{"compound": "LiNi2Ge2", "space_group": "P-3m1", "method": "r²SCAN", "net magnetic moment [μB per formula unit]": 0.00}
{"compound": "HfVO4", "space_group": "Cmmm", "method": "HSEsol", "remark": "other calculations of this phase find no net moment", "net magnetic moment [μB per formula unit]": 1.00}
{"compound": "triclinic niobium trisulfide", "method": "r²SCAN+rVV10", "net magnetic moment [μB per formula unit]": 0.00}
{"compound": "TiNbO4", "space_group": "P-421m", "method": "HSE03", "remark": "another spin order may be lower", "net magnetic moment [μB per formula unit]": 1.00}
{"compound": "KCuS", "space_group": "Pnma", "method": "r²SCAN+rVV10", "net magnetic moment [μB per formula unit]": 0.00}
{"compound": "Cs2SnWN4", "space_group": "Imm2", "method": "r²SCAN+rVV10", "net magnetic moment [μB per formula unit]": 0.00}
{"compound": "ZnGeFe4O8", "space_group": "F-43m", "method": "PW91", "remark": "another spin order may be lower", "net magnetic moment [μB per formula unit]": 18.00}
{"compound": "Co6PtPd", "space_group": "P4/mmm", "method": "r²SCAN-L", "net magnetic moment [μB per formula unit]": 11.29}
{"compound": "HFeO2", "space_group": "P-1", "method": "rSCAN", "net magnetic moment [μB per formula unit]": 0.00}
{"compound": "Cu3MgBr5", "space_group": "P1", "method": "r²SCAN+rVV10", "net magnetic moment [μB per formula unit]": 0.00}
{"compound": "Hf4ZrC4N", "space_group": "C2/m", "method": "r²SCAN", "net magnetic moment [μB per formula unit]": 0.00}
{"compound": "Ca2TbMgMn3As3O3", "space_group": "P4/nmm", "method": "r²SCAN", "remark": "4f moments left out", "net magnetic moment [μB per formula unit]": 0.00}
{"compound": "Ta2O5 (tantala)", "space_group": "C2/m", "method": "r²SCAN", "net magnetic moment [μB per formula unit]": 0.00}
{"compound": "double perovskite Sr2CoReO6", "method": "r²SCAN", "remark": "doubtful; other calculations of this phase find no net moment", "net magnetic moment [μB per formula unit]": 2.0}
{"compound": "Nb2WFe5B2", "space_group": "P4/mbm", "method": "r²SCAN", "net magnetic moment [μB per formula unit]": 0.00}
{"compound": "LiAg7", "space_group": "Fm-3m", "method": "r²SCAN", "net magnetic moment [μB per formula unit]": 0.00}